Computed values

When CsClF2 (No. 166) is calculated with r2SCAN+rVV10, the cell volume (hexagonal axes, 12 atoms) is 252.8 Å³.